Simulation summary

rhombohedral MgIn2IrO6 (space group R3)
functional: r2SCAN
rigidity modulus: 69.5 GPa
elastic modulus (E): 183 GPa
Poisson's ratio σ: 0.32
volumetric mass density: 7.76 g/cm3
modulus of hydrostatic compression: 162 GPa
elastic anisotropy index Aᵁ: 0.26

SrMg2Ga6 (space group Immm)
functional: r2SCAN
rigidity modulus: 36.5 GPa
elastic modulus (E): 89.5 GPa
Poisson's ratio σ: 0.23
volumetric mass density: 4.90 g/cm3
modulus of hydrostatic compression: 53.8 GPa
elastic anisotropy index Aᵁ: 0.32

C3H12Li2N6O7S (space group C2/c)
functional: r2SCAN+rVV10
rigidity modulus: 10.2 GPa
elastic modulus (E): 27.4 GPa
Poisson's ratio σ: 0.34
volumetric mass density: 1.74 g/cm3
modulus of hydrostatic compression: 25.1 GPa
elastic anisotropy index Aᵁ: 2.7

monoclinic ScAg2Zn2 (space group Cm)
functional: r2SCAN
rigidity modulus: 29.6 GPa
elastic modulus (E): 80.6 GPa
Poisson's ratio σ: 0.36
volumetric mass density: 7.79 g/cm3
modulus of hydrostatic compression: 96.9 GPa
elastic anisotropy index Aᵁ: 4.6

Zr3SnC (space group Cmcm)
functional: r2SCAN
rigidity modulus: 77.3 GPa
elastic modulus (E): 194 GPa
Poisson's ratio σ: 0.26
volumetric mass density: 7.06 g/cm3
modulus of hydrostatic compression: 129 GPa
elastic anisotropy index Aᵁ: 0.77

cubic IrSbTe (space group P2_13)
functional: r2SCAN
rigidity modulus: 88.6 GPa
elastic modulus (E): 218 GPa
Poisson's ratio σ: 0.23
volumetric mass density: 10.9 g/cm3
modulus of hydrostatic compression: 133 GPa
elastic anisotropy index Aᵁ: 0.14
lab value: density 11.2 g/cm³ (pyrite type, 298 K, ordered, X-ray density)

orthorhombic CsEuSiS4 (space group P2_12_12_1)
functional: r2SCAN+rVV10
rigidity modulus: 13.2 GPa
elastic modulus (E): 33.5 GPa
Poisson's ratio σ: 0.27
volumetric mass density: 3.82 g/cm3
modulus of hydrostatic compression: 23.8 GPa
elastic anisotropy index Aᵁ: 0.71
lab value: CsEuSiS4 (orthorhombic): density 3.856 g/cm³ (X-ray density)

orthorhombic VRuRhIr (space group Pmmm)
functional: r2SCAN
rigidity modulus: 183 GPa
elastic modulus (E): 458 GPa
Poisson's ratio σ: 0.25
volumetric mass density: 13.7 g/cm3
modulus of hydrostatic compression: 311 GPa
elastic anisotropy index Aᵁ: 0.64

orthorhombic Ag6Zn5Ga (space group Cmmm)
functional: r2SCAN
rigidity modulus: 24.2 GPa
elastic modulus (E): 67.4 GPa
Poisson's ratio σ: 0.39
volumetric mass density: 9.23 g/cm3
modulus of hydrostatic compression: 105 GPa
elastic anisotropy index Aᵁ: 14

monoclinic Dy2HfO5 (space group C2/c)
functional: r2SCAN
rigidity modulus: 52 GPa
elastic modulus (E): 137 GPa

In4SnTe3 (space group I4/mcm)
functional: r2SCAN+rVV10
rigidity modulus: 18 GPa
elastic modulus (E): 47 GPa

Bi2FeCrO6 (space group R3)
functional: r2SCAN+U
rigidity modulus: 58.0 GPa
elastic modulus (E): 151 GPa
Poisson's ratio σ: 0.30
volumetric mass density: 8.42 g/cm3
modulus of hydrostatic compression: 120 GPa
elastic anisotropy index Aᵁ: 0.64

monoclinic B8O3S6 (space group C2), spin-paired calculation
functional: r2SCAN+rVV10
rigidity modulus: 30.8 GPa
elastic modulus (E): 74.8 GPa

rhombohedral Ba2Ti5ReO14 (space group R-3m)
functional: r2SCAN+U
rigidity modulus: 114 GPa
elastic modulus (E): 283 GPa

tetragonal Ti4VSi3 (space group I4/mcm)
functional: r2SCAN
rigidity modulus: 93 GPa
elastic modulus (E): 235 GPa

orthorhombic Ni2RhP (space group Cmcm)
functional: r2SCAN
rigidity modulus: 75.7 GPa
elastic modulus (E): 205 GPa
Poisson's ratio σ: 0.35
volumetric mass density: 9.06 g/cm3
modulus of hydrostatic compression: 234 GPa
elastic anisotropy index Aᵁ: 0.36